DFT (r2SCAN) predicts that the lanthanum vanadium silver nitride La2VAgN (space group #123) has an Im ε_inter at ħω = 3 eV of 6.9 and an Im ε_inter at ħω = 5 eV of 6.6.

DFT (r2SCAN) gives the Ca-Au-Zn-Al compound Ca2Au3Zn4Al (space group #115) an Im ε_inter at ħω = 0.5 eV of 90, an Im ε_inter at ħω = 0.75 eV of 49, an Im ε_inter at ħω = 1 eV of 32, an Im ε_inter at ħω = 1.25 eV of 21, an Im ε_inter at ħω = 1.5 eV of 20 and an Im ε_inter at ħω = 2 eV of 14.

DFT (r2SCAN) gives BaScF6 (space group R-3m) an Im ε_inter at ħω = 3 eV of 0.00 and an Im ε_inter at ħω = 5 eV of 0.00.

DFT (r2SCAN) gives the Ca-Y-Ag compound Ca2YAg (space group #99) an Im ε_inter at ħω = 0.5 eV of 58, an Im ε_inter at ħω = 0.75 eV of 58, an Im ε_inter at ħω = 1 eV of 32, an Im ε_inter at ħω = 1.25 eV of 20, an Im ε_inter at ħω = 1.5 eV of 18 and an Im ε_inter at ħω = 2 eV of 7.0.

DFT (r2SCAN) gives the Nb-Rh compound Nb5Rh (space group #65) an Im ε_inter at ħω = 3 eV of 16 and an Im ε_inter at ħω = 5 eV of 15.

DFT (r2SCAN) predicts that the Pd-Cu-In compound PdCuIn4 (space group #123) has an Im ε_inter at ħω = 0.5 eV of 68, an Im ε_inter at ħω = 0.75 eV of 58, an Im ε_inter at ħω = 1 eV of 26, an Im ε_inter at ħω = 1.25 eV of 16, an Im ε_inter at ħω = 1.5 eV of 14 and an Im ε_inter at ħω = 2 eV of 20.

DFT (r2SCAN) predicts that the Zr-Rh-Au compound Zr4Rh3Au (space group #44) has an Im ε_inter at ħω = 0.5 eV of 84, an Im ε_inter at ħω = 0.75 eV of 47, an Im ε_inter at ħω = 1 eV of 31, an Im ε_inter at ħω = 1.25 eV of 27, an Im ε_inter at ħω = 1.5 eV of 24 and an Im ε_inter at ħω = 2 eV of 21.

DFT (r2SCAN) gives thiospinel CuIr2S4 (space group #227) an Im ε_inter at ħω = 3 eV of 13 and an Im ε_inter at ħω = 5 eV of 6.1.

DFT (r2SCAN) predicts that MgAu2Zn (space group P63/mmc) has an Im ε_inter at ħω = 3 eV of 7.5 and an Im ε_inter at ħω = 5 eV of 4.1.

r2SCAN+rVV10 predicts that Y6Sb5Te (space group C2/m) has an Im ε_inter at ħω = 0.5 eV of 0.24, an Im ε_inter at ħω = 0.75 eV of 0.09, an Im ε_inter at ħω = 1 eV of 1.4, an Im ε_inter at ħω = 1.25 eV of 5.8, an Im ε_inter at ħω = 1.5 eV of 7.6 and an Im ε_inter at ħω = 2 eV of 11.

DFT (r2SCAN) predicts that the Hf-Ta-Mo compound HfTaMo6 (space group #38) has an Im ε_inter at ħω = 3 eV of 20 and an Im ε_inter at ħω = 5 eV of 16.

DFT (r2SCAN) gives Pd2Ag5 (space group C2/m) an Im ε_inter at ħω = 3 eV of 8.2 and an Im ε_inter at ħω = 5 eV of 4.0.